DFT results

1. PdP4S6 in F-43m: r²SCAN+rVV10 density 2.59 g/cm³, cohesive energy 3.63 eV/atom
2. rhombohedral UZr2Nb2 in R-3m: PBE density 9.88 g/cm³, energy above competing phases 140 meV/atom, cohesive energy 6.39 eV/atom, states at Fermi level 1.09 per eV per atom
3. B20 RhGe in P213: PBE density 9.68 g/cm³, cohesive energy 5.23 eV/atom, states at Fermi level 0.18 per eV per atom [measured: RhGe (orthorhombic, Pnma): density 9.7 g/cm³]
4. hexagonal CaAgBi in P6_3mc: r²SCAN density 7.43 g/cm³, energy above competing phases -26 meV/atom, cohesive energy 3.06 eV/atom
5. monoclinic BeHBO3 in Cc: r²SCAN density 2.72 g/cm³, energy above competing phases 6 meV/atom, cohesive energy 5.80 eV/atom
6. monoclinic TlTaCl6 in C2/c: PBE density 3.68 g/cm³, energy above competing phases -41 meV/atom, cohesive energy 3.70 eV/atom
7. monoclinic manganese metavanadate (MnV2O6) in C2/m: r²SCAN+U density 2.49 g/cm³, energy above competing phases 58 meV/atom
8. orthorhombic Zr3HfN4 in Cmmm: PBEsol density 9.016 g/cm³, mean distance to the nearest neighbour 2.256 Å, lattice constant a 6.421 Å, lattice constant b 9.083 Å, lattice constant c 3.209 Å, mean distance from the Hf site to its 6 nearest neighbours 2.243 Å
9. BaCuScTe3 in Cmcm: PBE density 5.85 g/cm³, energy above competing phases -24 meV/atom, cohesive energy 3.96 eV/atom
10. Sc3V2Ni15 in R-3m: PBE density 7.67 g/cm³, energy above competing phases 12 meV/atom, cohesive energy 5.07 eV/atom, states at Fermi level 0.14 per eV per atom
11. cubic potassium borohydride (KBH4) in Fm-3m: r²SCAN density 1.15 g/cm³, energy above competing phases 90 meV/atom, cohesive energy 3.10 eV/atom [measured: KBH4 (cubic, Fm-3m): density 1178 kg/m³ (298 K)]
12. cotunnite (lead chloride): r²SCAN+rVV10 density 5.97 g/cm³, energy above competing phases -754 meV/atom, cohesive energy 3.37 eV/atom [measured: density 5.8 g/cm³ (cotunnite, 298 K), cohesive energy 797.8 kJ/mol (standard enthalpy of atomisation at 298 K)]